{"compound": "Cs1 Er1 I6 Sn1", "space_group": "No. 149", "method": "HSE06", "remark": "4f levels left out", "computed bandgap [eV]": 3.51}
{"compound": "Al1 Ca2 Cr1 O5 (001)", "space_group": "No. 46", "method": "r2SCAN", "remark": "may be polar", "surface energy per unit area [J m⁻²]": 1.79}
{"compound": "Zr3Cr2N5", "space_group": "C2/m", "system": "neutral Cr vacancy, 30-atom cell", "method": "HISS", "net spin magnetisation per cell [μ_B]": 11.29, "maximum site-projected spin moment [μ_B]": 2.600}
{"compound": "B2 Co1 O6 Sn1", "space_group": "No. 148", "method": "r2SCAN+U shifted to the HSE06 gap", "RI (long-wavelength limit)": 1.83, "high-frequency dielectric constant": 3.34, "RI at 589 nm": 1.85, "birefringence Δn at long wavelengths": 0.083, "birefringence value (Δn) at λ = 589 nm": 0.088, "Abbe no.": 50}
{"compound": "Be3 Cd4 O12 Si3 Te1", "space_group": "No. 218", "method": "r2SCAN", "Vzz(Cd) [×10²¹ V/m²]": -1.00, "Cd quadrupolar asymmetry parameter ηQ": 0.00, "Vzz(Be) [×10²¹ V/m²]": -0.013, "Be quadrupolar asymmetry parameter ηQ": 0.00, "modulus of the beryllium nuclear quadrupole coupling e²Qq/h [MHz]": 0.016, "position of the highest-frequency peak in the beryllium NQR spectrum [MHz]": 0.008}
{"compound": "Ge1 Se1 Sn4 Te4", "space_group": "No. 160", "method": "r2SCAN+rVV10", "in-plane (ab) hole effective mass [mₑ]": 0.26, "mh* along c [mₑ]": 1.1}
{"compound": "Ce2PuO4Te", "space_group": "P4/mmm", "method": "HSE06", "computed bandgap [eV]": 0.62}
{"compound": "LaMg2Co", "space_group": "Cmcm", "method": "r2SCAN", "Vzz(La) [×10²¹ V/m²]": 1.95, "La quadrupolar asymmetry parameter ηQ": 0.87, "modulus of the lanthanum nuclear quadrupole coupling e²Qq/h [MHz]": 9.72, "position of the highest-frequency peak in the lanthanum NQR spectrum [MHz]": 1.91, "Vzz(Mg) [×10²¹ V/m²]": -1.00, "Mg quadrupolar asymmetry parameter ηQ": 0.54}
{"compound": "C2 Ge2 Si3 Sn1", "space_group": "No. 6", "system": "neutral silicon vacancy (site 5 of 6), simulation box of 32 atoms", "method": "r2SCAN", "remark": "doubtful: the result may have an error that comes from the set-up or the analysis", "mean radial shift ⟨Δr⟩ of the defect's first neighbours (negative if inward) [angstrom]": 0.458}
{"compound": "X1-Gd2SiO5", "system": "at a temperature of 600 K", "method": "r2SCAN", "lattice contribution to the thermal conductivity parallel to a [W/(m K)]": 1.3, "lattice thermal conductivity along the b axis [W/(m K)]": 1.2, "κph ∥ c [W/(m K)]": 1.2}
{"compound": "chalcopyrite CuGaTe2", "system": "copper interstitial, in the growth limit that most favours this defect", "method": "r2SCAN+rVV10 with HSE06 band edges", "formation energy at the VBM for charge state +1 [eV]": 0.83, "formation energy at the VBM for charge state 0 [eV]": 2.05, "formation energy at the VBM for charge state -1 [eV]": 3.28, "formation energy at the VBM for charge state -3 [eV]": 6.86}
{"compound": "Fe1 Ga2 Ni5", "space_group": "No. 139", "method": "PBEsol+DMFT", "largest lasting magnetic moment of any d shell in the paramagnetic regime [μ_B]": 2.294, "highest instantaneous on-site magnetic moment of the d electrons [μ_B]": 2.565}
{"compound": "Ag1 S3 Ta1", "space_group": "No. 63", "system": "p-type carriers", "method": "HSE06 + spin-orbit coupling", "thermopower at 300 K for a doping level of 1e+18 cm⁻³ [uV/K]": 419, "thermopower at 300 K for a doping level of 1e+19 cm⁻³ [uV/K]": 227, "thermopower at 300 K for a doping level of 1e+20 cm⁻³ [uV/K]": 75}
{"compound": "ML MoSSe (Se side down) on a rhodium(111) electrode", "method": "r2SCAN+rVV10", "rigid work of separation [J m⁻²]": 1.394, "interfacial separation d_int [angstrom]": 2.369, "work function Φ of the contact [eV]": 5.231, "vacuum level with the sheet relative to that without it [eV]": 0.117}
{"compound": "Pnnm Pd2B(010) on F-43m GaSb(110)", "method": "r2SCAN+rVV10", "shortest interatomic distance across the interface [angstrom]": 2.38, "interfacial dipole [eV]": 0.0286}
{"compound": "Fe1 Ge1 O1 S1", "space_group": "No. 129", "method": "HSE06", "computed bandgap [eV]": 0.00}
{"compound": "Ti5P3", "space_group": "P63/mcm", "method": "r2SCAN", "interband ε2 at 3 eV": 11, "interband ε2 at 5 eV": 10}
{"compound": "Ca5 Mg1 Te6", "space_group": "No. 12", "system": "hydrogen in an interstitial position", "method": "DD-RSH-CAM", "(+/-) defect level above the top of the valence band [eV]": 1.31, "(+/-) defect level below the bottom of the conduction band [eV]": 1.47}
{"compound": "Ce6NbO12", "space_group": "R-3", "method": "r2SCAN+U", "magnetization [T]": 0.20, "Fermi-level spin polarization [%]": 100}
{"compound": "trigonal silica(10-10)/fluorite-type nickel disilicide (110)", "method": "r2SCAN+rVV10", "remark": "this method missed its lab check", "cross-plane DC dielectric constant of the film": 4.59}
{"compound": "half-Heusler MgCuSb", "method": "HSE06 + spin-orbit coupling", "intrinsic carrier concentration at 300 K [per cm³]": 4.7e+20, "intrinsic carrier concentration at 600 K [per cm³]": 4.9e+20, "intrinsic carrier concentration at 900 K [per cm³]": 5.2e+20}
{"compound": "In3 Pt2 Sr3", "space_group": "No. 12", "method": "r2SCAN", "unscreened free-electron (Drude) plasma energy [eV]": 3.91, "lowest unscreened intraband plasma energy over electric-field directions [eV]": 3.18, "lowest volume plasmon energy Ep [eV]": 10.55, "negative of the ratio of the real to the imaginary part of the permittivity at 633 nm": 0.70, "solar-weighted absorptance of an optically thick sample [%]": 37, "daylight transmittance of a 10 nm film [%]": 39}
{"compound": "Bi1 Nb6 Ta1", "space_group": "No. 200", "method": "r2SCAN", "B0 [GPa]": 173}
{"compound": "In2 Na2 Se1 Te3", "space_group": "No. 5", "method": "r2SCAN+rVV10", "electron effective mass me* at 7° to [10−1] [mₑ]": 0.22, "electron effective mass me* along the b direction [mₑ]": 0.25, "me* at 27° from the ab-plane normal [mₑ]": 0.26}